LuScTa2Se8 (Cm) | PBE | unit-cell volume 663.1 Å³ | number of atoms in the cell 24